Computed values

Calculations on Al4Ga2Ca (space group Cmmm) with DFT (r2SCAN) yield a shortest Ga–Ga distance of 2.50 angstrom, a Ga–Al nearest-neighbor distance of 2.61 angstrom and a Ca–Ga nearest-neighbor distance of 3.19 angstrom.